Simulation summary

At the r2SCAN+DMFT at 600 K with a fixed double counting level, TiTa2Co9 (P4/mmm, No. 123) (double counting: fixed, bands: r2scan, kelvin: 600) shows a spectral weight on magnetic ions normalised to the total at the poorer edge of the DMFT energy gap, assigned 0 if there is no gap or a broad band sets it of 0.00 %.